DFT results

| crystal | space group | system | method | remark | result | measured |
|---|---|---|---|---|---|---|
| Ga3Al2AsN2P2 | Cm, No. 8 | - | PET-OMAD-S (machine-learned potential) | - | average volume per atom 16.3 Å³ per atom | - |
| orthorhombic CaTiO3 | Pnma, No. 62 | - | r2SCAN | - | n(Ti 3d) per atom summed over filled states 2.0; centroid of the occupied Ti 3d PDOS (E_VBM = 0) -3.01 eV; n(O 2p) per atom summed over filled states 5.1; centroid of the occupied O 2p PDOS (E_VBM = 0) -1.94 eV | - |
| Hf2VPtN | P4/mmm, No. 123 | - | r2SCAN | - | EFG Vzz (Hf) -25.1 ×10²¹ V/m²; EFG asymmetry parameter η at the Hf site 0.00; abs(CQ) for Hf 2045 MHz; highest ν_NQR(Hf) 438 MHz; EFG Vzz (V) -9.67 ×10²¹ V/m²; EFG asymmetry parameter η at the V site 0.00 | - |
| Au3Sn2Te2 | C2/m | - | r²SCAN+rVV10 | - | C44 12.2 GPa; C55 16.7 GPa; C66 14.9 GPa; C15 -9.2 GPa; C25 -2.4 GPa; C35 -1.5 GPa | - |
| BaGaSnH | P3m1, No. 156 | hydrogen self-interstitial (H_{i}), in equilibrium with the host's decomposition products | r²SCAN with HSE06 band edges | further charges may be stable | ΔEf(q = +1) with the Fermi energy at the VBM 0.37 eV; ΔEf(q = -1) with the Fermi energy at the VBM 1.85 eV | - |
| gamma-MgH2 | Pbcn, No. 60 | uniaxially strained by -1.6% along [010] | r2SCAN | - | conduction-band effective mass 0.53 m_e | - |
| double perovskite Sr2AlSbO6 | - | - | r2SCAN | - | average ion-clamped dielectric constant 3.64 | - |
| Hf2NbC2 | C2/c, No. 15 | - | r2SCAN | - | n(Hf 5d) per atom summed over filled states 2.9; n(Nb 4d) per atom summed over filled states 4.0; EF-referenced center of mass of the occupied Nb 4d partial DOS -3.10 eV; n(C 2p) per atom summed over filled states 3.3; EF-referenced center of mass of the occupied C 2p partial DOS -3.74 eV | - |
| Sr2InBi5 | I4/mmm, No. 139 | - | r²SCAN+rVV10 | - | mean Bader effective charge QB of Sr 1.34 e; mean Bader effective charge QB of In -0.09 e; mean Bader effective charge QB of Bi -0.52 e | - |
| La2GeSi | Amm2 | - | r2SCAN | - | interband ε2 at 3 eV 15; interband ε2 at 5 eV 8.8 | - |
| RuPdPt14 | P4/mmm, No. 123 | - | HSE06 | - | calculated band gap Eg 0.00 eV | - |
| AuAsF4 | Pmn2_1, No. 31 | - | PBEsol | - | crystallographic density Dx 6.247 g/cc; average nearest-neighbour interatomic distance 1.960 Å; lattice parameter a 3.066 Å; lattice constant b 7.880 Å; cell parameter along the c axis 7.655 Å; average Au-site bond length (9 nearest neighbors) 2.899 Å | - |
| Mg3Ga4 | Immm, No. 71 | - | r2SCAN | - | interband ε2 at 0.5 eV 101; interband ε2 at 0.75 eV 104; interband ε2 at 1 eV 68; interband ε2 at 1.25 eV 41; interband ε2 at 1.5 eV 32; interband ε2 at 2 eV 30 | - |
| RbSc5S8 | C2/m, No. 12 | - | r2SCAN | - | conduction-band effective mass 1.40 m_e | - |
| ordered Rb0.5K0.5Br | Fm-3m, No. 225 | at the lattice parameters of RbKCl2 | LDA | - | lowest q = 0 optical phonon frequency ν_opt (minus sign if imaginary) 124.9 cm^-1 | - |
| B2 TmAu | - | - | PBE | - | lattice parameter a 3.552 Å | a = 3.516 Å (CsCl type, 298 K) |